C11H14BrNO2 (space group P-1, #2)
functional: r2SCAN+rVV10
unit cell volume (Z = 2): 537.1 Å³

LaIn2Al (space group P4/mmm, #123)
functional: DFT (PBEsol)
unit cell volume (4 atoms): 98.23 Å³

SrSe2 (space group I4/mmm)
functional: r2SCAN meta-GGA
unit cell volume: 184.9 Å³
number of atoms in the cell: 6

Co2AgCu (space group P4mm, #99)
functional: EAM (force field)
unit cell volume (4 atoms): 52.38 Å³
volume per atom: 13.10 Å³

Ba4Pd3 (space group C2/m, #12)
functional: r2SCAN meta-GGA
unit cell volume (28 atoms): 1001 Å³
volume per atom: 35.74 Å³

NiAuTe (space group F-43m, #216)
functional: MACE-MPA-0 (machine-learned potential)
unit cell volume (12 atoms): 232.5 Å³

Pb2TiReO6 (space group C2/m, #12)
functional: r2SCAN meta-GGA
unit cell volume: 249.6 Å³
number of formula units Z: 2

RbAlCl4 (space group I41/a)
functional: r2SCAN+rVV10
unit cell volume: 706.6 Å³
number of formula units Z: 4